First-principles data

At the r2SCAN+rVV10 level, triclinic CsPO2S (space group P-1) shows a shortest P–O bond length of 1.48 angstrom, a shortest P–S bond length of 1.96 angstrom and a shortest Cs–O bond length of 2.93 angstrom.
According to SevenNet-l3i5 (machine-learned potential), orthorhombic V4NiPd (space group Cmmm) ((001) biaxial strain, ε = +1.5%) has a softest optical mode frequency at q = 0 (negative if unstable) of 31.91 cm-1.
At the r2SCAN+rVV10 level, a neutral vacancy on the Cd sublattice in sphalerite-type CdSe (Cd-rich) shows a ΔEf without atomic relaxation of 4.15 eV and a change in net magnetic moment of 0.0 μB.
At the HSE06 level, a neutral H vacancy in CaZnAsH (space group R-3m) (56-atom cell) shows a calculated largest gap near EF of 0.676 eV, a calculated energy gap between occupied and unoccupied states of 0.676 eV, a total spin moment ms of the cell of 1 μB and a maximum atom-resolved spin moment of 0.114 μB.
According to PBEsol, Pd6CuAuIn2 (space group P-1) (+0.8% biaxial strain in the (001) plane) has an electronic DOS in a window of about ±0.4 eV centered on the Fermi energy of 0.439 states/eV per atom, an elastic strain energy of 1.783 meV atom⁻¹ and a mean in-plane stress (negative in compression) of 2.202 GPa.
At the r2SCAN level, rhombohedral Eu3ThAl8 (space group R3m) shows an E_form of -0.45 eV/atom.
According to HSE06, monoclinic RbCrP2Se3S4 (space group C2) has a calculated band gap Eg of 2.79 eV.
At the r2SCAN+SOC level, C5H6O2S3Se (space group P21/c) shows a hole-band spin splitting of 0.00 meV, an α (VB spin splitting) of 0.00 eV Å, a spin-orbit-induced spin splitting in the conduction band of 0.00 meV and a coefficient α of the linear-in-k spin splitting in the conduction band of 0.00 eV Å.
According to r2SCAN+rVV10, a self-localized hole in triclinic Cd(CH4N2S)2(SCN)2·2H2O (space group P-1) has a polaron binding energy of 0.56 eV, a level position above the VBM of 1.59 eV and a lattice distortion energy of 1.03 eV.
According to r2SCAN, CuAsTe (space group Pnma) has a ρ of 5.97 g cm⁻³, a formation energy with respect to competing phases of -7 meV atom⁻¹, a cohesive energy per atom of 3.08 eV/atom and an electronic DOS g(EF) of 0.19 per eV per atom.
At the r2SCAN level, tetragonal Ca2LaZn (space group I4/mmm) shows a magnitude of CQ(Zn) of 2.05 MHz and a highest-frequency Zn NQR line of 0.616 MHz.
According to r2SCAN, tetragonal MgAu5Bi (space group P4/mmm) has a ρλ along the worst axis of 14.5 ×10⁻¹⁶ Ω m².
According to HSE06, CsAsH2 (space group Cm) has an a of 8.442 angstrom, a b lattice parameter of 5.931 angstrom, a c of 4.504 angstrom, a ρ of 3.091 g cm⁻³, an avg. NN distance rNN of 1.955 angstrom and a cell angle beta (conventional cell) of 89.56 °.
At the HSE06+SOC level, positive charge carriers (holes) in orthorhombic LiInS2 shows a maximum PF/τ at 300 K of 12 ×10¹⁰ W/(m K² s), a maximum PF/τ at 600 K of 30 ×10¹⁰ W/(m K² s) and a maximum PF/τ at 900 K of 42 ×10¹⁰ W/(m K² s).
At the r2SCAN level, monoclinic BaCO3 shows an energy above the hull (EAH) of 15 meV atom⁻¹, a cohesive energy per atom of 6.07 eV/atom and a ρ of 4.18 g cm⁻³. Measurements on BaCO3 (witherite, Pnma) find a density of 4.2865 g/cm³.
According to r2SCAN, tetragonal Sr2CuRuO6 (space group I4/m) has an elastic constant C11 of 281 GPa, an elastic constant C12 of 98.1 GPa, an elastic constant C13 of 98.2 GPa, an elastic constant C33 of 153 GPa, an elastic constant C44 of 50.2 GPa and an elastic constant C66 of 115 GPa.
At the r2SCAN level, orthorhombic CaRh2Al10 (space group Cmcm) shows an unscreened Drude plasma frequency ħω_p of 2.88 eV, a lowest bare plasma energy over all polarisations of 2.63 eV, a lowest plasmon energy ħω_pl of 16.63 eV, a solar-weighted absorptance of an optically thick sample of 38 %, a visible transmittance T_vis at a film thickness of 10 nm of 12 % and a spectral width of the indefinite-permittivity range of 0.00 eV.
According to r2SCAN, monoclinic C7H12O6 (space group P2_1) has an electronic band gap at the r2SCAN level without SOC of 4.48 eV.
According to r2SCAN, rhombohedral Zn6Ga12Sn (space group R-3m) has a real permittivity ε′ at 633 nm of -37 and an imaginary part of the dielectric constant at a wavelength of 633 nm of 26.
According to r2SCAN, tetragonal TiPt2Au (space group P4/mmm) has a number of electrons in occupied 3d states per Ti atom of 2.7, an occupied Ti 3d band center relative to the Fermi level of -2.94 eV, a number of electrons in occupied 5d states per Pt atom of 9.0, an occupied Pt 5d band center relative to the Fermi level of -3.53 eV, a number of electrons in occupied 5d states per Au atom of 9.7 and an occupied Au 5d band center relative to the Fermi level of -4.78 eV.
At the r2SCAN+SOC level, monoclinic Ba7Bi4O (space group C2/m) (remark: The undoped crystal's own electrons and holes change the coefficient by 10 μV/K or more up to 10¹⁸ per cm³ at 600 K and up to 10¹⁹ at 900 K, and the second set's often at heavier doping and lower temperature too. Those values, of which some even have their sign reversed, hang on the gap, and on giving electrons and holes the same relaxation time. r2SCAN usually makes a gap too narrow. HSE06 gives these bands a gap of 1.09 eV) shows a ni(600 K) of 4e+16 cm⁻³ and a ni(900 K) of 1.6e+18 cm⁻³.
According to r2SCAN, cubic ScCoBi (space group F-43m) has an average spin moment per Co atom including induced moments of 0.91 μB.
At the r2SCAN with HSE06 band edges level, Be on B's site in NaBS2O8 (space group P2/c) (remark: further charges may be stable) shows a ZPL of the conduction-band-to-defect transition (initial charge state 0) of 5.79 eV, a dFC (electron capture, initial charge state 0) of 1.50 eV, an avg. phonon energy (e⁻ capture at q = 0) of 92 meV, a lower-bound estimate of the Huang–Rhys parameter S for electron trapping in charge state 0 of 16.3, a classical nonradiative multiphonon (NMP) barrier for electron capture in charge state 0 of 3.05 eV and a PL peak position for radiative electron capture by the 0 charge state of 4.28 eV.
At the HSE06 level, monoclinic C16H20N2O (space group C2) shows a calculated band gap Eg of 4.50 eV.